First-principles data

BaSrWAlO6 (F-43m) was studied in HSE06 hybrid DFT, where its density of states within about 0.4 eV of the Fermi level equals 0.385 states/eV per atom, its highest zone-centre vibration of the computed cell equals 829.6 cm⁻¹ and its energy of mixing from Ba2WAlO6 and Sr2WAlO6 in the Fm-3m structure equals 8.060 meV/atom.
Within r2SCAN+rVV10, P3121 GeO2(01-11) on C2/m HgCdO2(11-1), fit 2 is found to have a shortest distance across of 1.74 Å.
Within r2SCAN meta-GGA, BaPdCuSn2 (I-4m2) is found to have a field gradient Vzz (Sn) of 12.5 ×10²¹ V/m² and a field gradient's asymmetry (Sn) of 0.03.
LiTiO2 (P-4m2) was studied in r2SCAN meta-GGA, where its magnetic moment equals 0.06 μB per atom.
Within r2SCAN+rVV10 with independent particles and HSE06's gap, at long wavelengths, MgTeBr (P2/m) is found to have a long-wave birefringence by independent particles of 0.332 and a long-wave refractive index by independent particles of 2.31.
Within r2SCAN meta-GGA, ZnGaAlSe4 (I-4) is found to have a density of 4.69 g/cm³, an energy above competing phases of 2 meV/atom and a cohesive energy of 3.45 eV/atom.
NaMoSbO5 (100) (P21/c) (terminated by Sb over O, from the bulk band edges) was studied in r2SCAN meta-GGA, where its surface electron affinity equals 2.20 eV.
Cs2Se (Pnma) (at 300 K) was studied in r2SCAN+rVV10, where its frequency below which heat is carried (50%) equals 23 cm-1 and its frequency below which heat is carried (90%) equals 70 cm-1.
CaLa5In6 (Cmmm) was studied in r2SCAN meta-GGA, where its field gradient Vzz (Ca) equals -0.26 ×10²¹ V/m², its field gradient's asymmetry (Ca) equals 0.12, its quadrupole coupling size (Ca) equals 0.255 MHz and its highest NQR line (Ca) equals 0.055 MHz.
Within r2SCAN+rVV10, ZrNBr (R-3m) is found to have a distance to the next valence band of 0.77 eV.
GdBi2O4At (P4/mmm) was studied in r2SCAN meta-GGA, where its formation energy equals -2.00 eV per atom.
Within HSE06+SOC, holes in TlBS2 (R-3m) is found to have a Seebeck coefficient at 300 K (doping 1e+18 per cm³) of 701 μV/K, a Seebeck coefficient at 300 K (doping 1e+19 per cm³) of 503 μV/K, a Seebeck coefficient at 300 K (doping 1e+20 per cm³) of 307 μV/K and a Seebeck coefficient at 300 K (doping 1e+21 per cm³) of 123 μV/K.
Within r2SCAN meta-GGA, Cs2PbCl2At2 (I4/mmm) (at 1.5 GPa) is found to have a lowest optical phonon at the zone centre (negative if imaginary) of 23.19 cm⁻¹, a mean electronic relative permittivity of 3.943 and a long-wavelength refractive index (mean over directions) of 1.986.
Within r2SCAN meta-GGA, EuPtGa (Pnma) is found to have a magnetic moment of 0.00 μB per atom.
Within r2SCANh, Mn11GaGe11O33(BO3) (P1) (remark: the magnetic order is undecided) is found to have a magnetic moment of 0.08 μB per atom.
Within r2SCAN meta-GGA, CaYMg2 (P4/mmm) is found to have a plasma frequency of 3.49 eV, a rms Fermi velocity of 4.72 ×10⁵ m/s, a resistivity times mean free path of 20.1 ×10⁻¹⁶ Ω m², a lowest plasma frequency of 2.90 eV, a highest plasma frequency of 4.44 eV and a resistivity times mean free path along best axis of 13.0 ×10⁻¹⁶ Ω m².
Within r2SCAN meta-GGA, ScPd2Ga2Sn (P-3m1) (remark: metallic, and in good metals electrons carry most of the heat) is found to have a bulk over shear modulus of 8.13, a longitudinal sound speed of 3.69 km/s, a transverse sound speed of 1.20 km/s, a mean sound speed of 1.36 km/s, a Debye temperature of 156 K and a minimum lattice thermal conductivity of 0.50 W/(m K).
A F substitutional on O (6-fold site) in Ca6TaO8 (I4/mmm) (1 in 16) was studied in r2SCAN meta-GGA, where its density of states within about 0.4 eV of the Fermi level equals 0.338 states/eV per atom.
TiPd4Sn (C2/m) was studied in r2SCAN meta-GGA, where its nearest neighbours (Ti–Pd) equals 2.72 Å and its nearest neighbours (Pd–Sn) equals 2.78 Å.
Within r2SCAN meta-GGA, Au2ZnGa2 (P-3m1) is found to have a states at the Fermi level of 0.24 per eV per atom.
Within r2SCAN meta-GGA, Hf6In2Al (P-62m) is found to have an interband ε2 (0.5 eV) of 42, an interband ε2 (0.75 eV) of 38, an interband ε2 (1 eV) of 30, an interband ε2 (1.25 eV) of 19, an interband ε2 (1.5 eV) of 18 and an interband ε2 (2 eV) of 17.
BaSrMgSe3 (Pnma) (at 600 K) was studied in r2SCAN+rVV10, where its frequency below which heat is carried in 100 nm grains (50%) equals 47 cm-1 and its frequency below which heat is carried in 100 nm grains (90%) equals 109 cm-1.
Neutral antisite Cu on the Sr sublattice in alpha-Sr2CuB2O6 (44-atom cell) was studied in HSE06 hybrid DFT (remark: doubtful), where its calculated widest gap near the Fermi level equals 2.151 eV.
Within r2SCAN meta-GGA, Sr3Ni4Sb4 (I-43m) is found to have an interband ε2 (0.5 eV) of 61, an interband ε2 (0.75 eV) of 30, an interband ε2 (1 eV) of 25, an interband ε2 (1.25 eV) of 16, an interband ε2 (1.5 eV) of 12 and an interband ε2 (2 eV) of 11.